First-principles data

With r2SCAN+rVV10, we obtain for Zr3TeS3Se2 in No. 8 an average distance from S to its 3 nearest neighbors of 2.571 Å and an average distance from Te to its 3 nearest neighbors of 2.899 Å. With r²SCAN, we obtain for Hf4C2BiAs in No. 187 a shear elastic modulus of 83.0 GPa, a Young modulus of 210 GPa, a Poisson's ratio of 0.27, a density of 12.5 g/cc, a modulus of hydrostatic compression of 151 GPa and an elastic anisotropy index Aᵁ of 0.04. Calculations on C8H9BrF3NO in P1 with r2SCAN+rVV10 yield a computed direct band gap of 4.40 eV. Calculations on BaZnBiSb(100) in No. 139 (d_slab = 6.8 Å) with HSE yield a vacuum work function of 3.74 eV. Calculations on Y3Ir3Si in No. 12 with r²SCAN yield an unscreened Drude ħω_p of 2.73 eV, a minimum principal-axis bare plasma energy ħω_p,min of 1.76 eV, a position of the lowest plasmon resonance of 15.10 eV, a −Re(ε)/Im(ε) at a wavelength of 633 nm of 0.05, a solar absorptance at zero transmittance of 43 % and a visible transmittance T_vis at a film thickness of 10 nm of 22 %. With optB88-vdW, we obtain for Ta2Si in I4/mcm (+2.4% biaxial strain in the (110) plane) a density of electronic states g(E) within roughly 0.2 eV on either side of the Fermi level of 0.599 states/eV per atom, an elastic strain energy of 20.94 meV atom⁻¹ and a ⟨σ∥⟩ (tension positive) of 8.310 GPa. Calculations on nitrogen substituting for oxygen in a-O66.67Te33.33 (site-averaged) with HSE (remark: this method missed its lab check; a learned potential made the glass) yield a vertical (Franck–Condon) 0 → -1 transition level above the VBM of 2.28 eV, a vertical CTL (0 → -1) depth from the CBM of 1.64 eV, a vertical (Franck–Condon) -1 → 0 transition level above the VBM of 0.20 eV and a vertical CTL (-1 → 0) depth from the CBM of 3.73 eV. With r2SCAN+rVV10, we obtain for a-Al0.61Si0.21La0.18O0.8N0.54 (remark: a learned potential made the glass) a harmonic heat capacity at 100 K of 0.187 J/g·K, a harmonic heat capacity at 150 K of 0.306 J/g·K, a harmonic heat capacity at 200 K of 0.410 J/g·K, a harmonic heat capacity at 250 K of 0.495 J/g·K, a harmonic heat capacity at 300 K of 0.564 J/g·K and a harmonic heat capacity at 400 K of 0.660 J/g·K. Calculations on Sc4Ag3Sn in No. 123 with r²SCAN yield an elastic stiffness constant C11 of 141 GPa, an elastic stiffness constant C12 of 43.7 GPa, an elastic stiffness constant C13 of 74.1 GPa, an elastic stiffness constant C33 of 111 GPa, an elastic stiffness constant C44 of 53.1 GPa and an elastic stiffness constant C66 of 19.8 GPa. With r2SCAN+rVV10, we obtain for Sr8SbP4 in No. 12 (remark: metallic, and in good metals electrons carry most of the heat) a B/G ratio of 2.09, a vl of 3.51 km/s, a shear-wave speed cs of 1.89 km/s, a Debye sound velocity vD of 2.11 km/s, a θ_Debye of 183 K and a theoretical minimum κL of 0.34 W m-1 K-1. With r²SCAN, we obtain for Mg2Pt3Al9 in Cmcm a real part of the dielectric function at 633 nm of 3.9 and an imaginary part of the dielectric function at 633 nm of 32. Calculations on AgAl2 in No. 164 with r²SCAN yield a mean Bader charge on silver atoms of -0.84 e and a mean Bader charge on aluminum atoms of 0.42 e. Calculations on La4SnBiN in No. 63 with r2SCAN+rVV10 yield a magnetic moment of 0.19 μB/atom. Calculations on Ti5Fe4Sb4 in R3m with r²SCAN yield a bulk modulus K of 105 GPa. With r²SCAN, we obtain for La2NiAg in No. 11 a mean Bader charge on lanthanum atoms of 1.20 e, a mean Bader charge on nickel atoms of -1.33 e and a mean Bader charge on silver atoms of -1.07 e. Calculations on a sheet of CrSCl in Pmmn (2 layers) with rVV10 yield a cleavage energy of 0.33 J/m^2.